Q: What does DFT-PBE give for Ca2Sn (Pnma)?
A: The conventional cell volume (12 atoms) is 384.4 Å³.

Q: What does r2SCAN+rVV10 give for AgPbAuS2 (C2/c)?
A: The conventional cell volume is 471.0 Å³, the number of atoms in the cell is 20 and the volume per atom is 23.55 Å³.

Task: estimate the r2SCAN+rVV10 result for Y5GeTe4 (I4/m, tetragonal).
Answer: conventional cell volume (Z = 2) 566.2 Å³

Task: estimate the r2SCAN+rVV10 result for Ag2Zn3SiAs4 (Pmma, orthorhombic).
Answer: conventional cell volume 1606 Å³, number of formula units Z 8 and volume per atom 20.07 Å³